Computed values

Mn3Ru3Pt2Ni2 in P4mm by PBEsol+DMFT (remark: not the ground state) => maximum dynamically screened moment of a d shell in the paramagnetic state 3.520 μB, max. instantaneous d moment 3.683 μB
ZrNi4Sb in F-43m by PBEsol+DMFT => maximum dynamically screened moment of a d shell in the paramagnetic state 0.137 μB, max. instantaneous d moment 1.006 μB, mass enhancement m*/m 1.572
LaBiFe2O6 in R32 by PBEsol+DMFT => maximum dynamically screened moment of a d shell in the paramagnetic state 4.652 μB, max. instantaneous d moment 4.684 μB
RuIrNi4Al2C in P4/mmm, uniaxial strain ∥ [110]: +2.4% by PBEsol+DMFT => maximum dynamically screened moment of a d shell in the paramagnetic state 0.135 μB, max. instantaneous d moment 1.489 μB, mass enhancement m*/m 1.318
Ti2CuPdGa2 in P-6m2 by PBEsol+DMFT => maximum dynamically screened moment of a d shell in the paramagnetic state 0.297 μB, max. instantaneous d moment 1.655 μB, mass enhancement m*/m 1.241
AlCo2 in Fd-3m by PBEsol+DMFT => maximum dynamically screened moment of a d shell in the paramagnetic state 0.432 μB, max. instantaneous d moment 1.493 μB, mass enhancement m*/m 1.718
Mg3ZnV2O8 in R-3m, -2.4% uniaxial strain along [0001] by PBEsol+DMFT => maximum dynamically screened moment of a d shell in the paramagnetic state 0.974 μB, max. instantaneous d moment 1.534 μB
Ca2MnSe3 in Cmcm, gallium-on-manganese substitution (Ga_Mn), sublattice concentration 1/6 by PBEsol+DMFT => maximum dynamically screened moment of a d shell in the paramagnetic state 4.727 μB, max. instantaneous d moment 4.757 μB
FeNbO4 in Cmmm by PBEsol+DMFT (remark: not the ground state) => maximum dynamically screened moment of a d shell in the paramagnetic state 4.674 μB, max. instantaneous d moment 4.708 μB
ZrRuCo4 in F-43m, +2% biaxial strain in the (001) plane by PBEsol+DMFT => maximum dynamically screened moment of a d shell in the paramagnetic state 0.603 μB, max. instantaneous d moment 1.570 μB, mass enhancement m*/m 1.808
FeAu9Cu2 in P4/mmm by PBEsol+DMFT => maximum dynamically screened moment of a d shell in the paramagnetic state 2.820 μB, max. instantaneous d moment 2.897 μB
MnFe2Pt in I4/mmm, on the lattice of MnFe2Ni by PBEsol+DMFT => maximum dynamically screened moment of a d shell in the paramagnetic state 1.138 μB, max. instantaneous d moment 2.321 μB, mass enhancement m*/m 2.093